1. Fr2RbV3F12 (R-3): r²SCAN+U convex hull distance ΔE_hull 0.0 meV/atom, density 4.81 g/cm3, formation enthalpy with spin-orbit coupling -3.208 eV atom⁻¹
2. (101)-oriented L10 VRh surface, 10.8 Å thin film: r2SCAN meta-GGA (remark: doubtful: the cells may differ in a second way, such as a distortion that only some of them made, so their differences needn't come from the stated change) D(E) averaged from about 0.2 eV below to about 0.2 eV above EF 0.829 states/eV per atom
3. luzonite-type Ga0.75Al0.25As, hydrogen interstitial, growth conditions giving the lowest defect formation energy: r²SCAN with HSE06 band edges ΔEf(q = +1) with the Fermi energy at the VBM 1.33 eV, ΔEf(q = 0) with the Fermi energy at the VBM 2.70 eV, ΔEf(q = -1) with the Fermi energy at the VBM 3.11 eV
4. La8PdZn2 (C2/m): r2SCAN meta-GGA elastic stiffness C11 51.3 GPa, elastic stiffness C12 31.5 GPa, elastic stiffness C13 28.4 GPa, elastic stiffness C22 52.8 GPa, elastic stiffness C23 27.9 GPa, elastic stiffness C33 51.9 GPa
5. Ba3PtO6 (C2/m): HSE06 hybrid DFT calculated band-gap energy 0.49 eV
6. La7Y2 (P-31m): r2SCAN meta-GGA closest La–Y contact distance 3.73 Å, smallest lanthanum–lanthanum separation d_min 3.74 Å
7. L21 Rh2MnAl: r2SCAN meta-GGA shear modulus 94 GPa, elastic modulus 243 GPa
8. La5Pt6 (Cmmm): r2SCAN meta-GGA optical absorption per unit volume of a small spherical particle in water between 400 and 700 nm 12 μm²/μm³, optical absorption per unit volume of a small spherical particle in water between 700 and 1350 nm 8.3 μm²/μm³
9. YAu2InGa (P4/nmm): r2SCAN meta-GGA bulk elastic modulus 100 GPa
10. CaBi (P6_3/mmc): r2SCAN meta-GGA superconducting gap Δ 0.022 meV, relative variation of the superconducting energy gap Δ 260 %, London penetration length 49 nm, SC coherence length (ξ) 7300 nm, renormalized Sommerfeld coefficient γ0(1 + λep) 1.7 mJ/(K² mol of formula units), N(EF) for both spins 0.26 per eV per atom
11. MnFeSiO4 (Pnma): r²SCAN+U spacing between the uppermost valence band and the next one of like spin 0.00 eV
12. WS2 on Sb2Te3: r²SCAN+rVV10 with HSE06 band edges (remark: this method failed a lab check: barrier for holes) VBM of Sb2Te3 relative to WS2 0.650 eV
13. Sc5Si2Sb (I4/mcm): r2SCAN meta-GGA smallest silicon–silicon separation d_min 2.66 Å, closest Sc–Si contact distance 2.75 Å, closest Sc–Sb contact distance 3.03 Å
14. YInSe3 (R3m): r²SCAN+rVV10 sliding barrier ΔE_slide 2.72 meV Å⁻², interlayer slip barrier (harder-to-shear interface if there are two) 2.72 meV Å⁻²
15. PdCrSe4 (Imma): r2SCAN meta-GGA ΔEf -0.45 eV atom⁻¹
16. Co(VO)2(PO4)2·4H2O (P-1): r²SCAN+U cV(298 K) 0.828 J g⁻¹ K⁻¹
17. TiV15O24 (P1): r²SCAN+U saturation magnetization 0.14 T
18. Y6AgTe5 (C2/m): r²SCAN+rVV10 CIELAB lightness 60, CIELAB red-green coordinate a* 8, b* 10, CIELAB chroma 13
19. 2H-stannic sulfide (P-3m1): PET-MAD (a learned potential that was trained on r²SCAN), at its own relaxed structure and not DFT's volume per atom 23.8 Å3/atom
20. HfTiCoIr (F-43m): r2SCAN meta-GGA d ln μ/d ln V of the magnetic moment μ 0.86, K 190 GPa
21. CaIrGa5 (P4/mmm): r2SCAN meta-GGA imaginary part of the dielectric constant due to interband transitions at 0.5 eV 29, imaginary part of the dielectric constant due to interband transitions at 0.75 eV 33, imaginary part of the dielectric constant due to interband transitions at 1 eV 31, imaginary part of the dielectric constant due to interband transitions at 1.25 eV 35, imaginary part of the dielectric constant due to interband transitions at 1.5 eV 35, imaginary part of the dielectric constant due to interband transitions at 2 eV 26
22. 413 MAX phase AlTi4N3: linear response in r²SCAN electron-phonon coupling strength 0.12
23. Sc3As2Se (Immm): r2SCAN meta-GGA imaginary part of the dielectric constant due to interband transitions at 0.5 eV 2.5, imaginary part of the dielectric constant due to interband transitions at 0.75 eV 0.99, imaginary part of the dielectric constant due to interband transitions at 1 eV 0.82, imaginary part of the dielectric constant due to interband transitions at 1.25 eV 2.7, imaginary part of the dielectric constant due to interband transitions at 1.5 eV 5.2, imaginary part of the dielectric constant due to interband transitions at 2 eV 7.5
24. melt-quenched amorphous Ge0.43S0.36Si0.21: r²SCAN+rVV10 (remark: a learned potential made the glass) density 3.41 g/cm3